SrGd2Fe2O7 (space group P4_2/mnm, #136) by r2SCAN+U -> magnetic moment 0.00 μB/formula unit
CrV(BO3)2 (space group R-3) by DFT-r2SCAN -> magnetic moment 5.0 μB/formula unit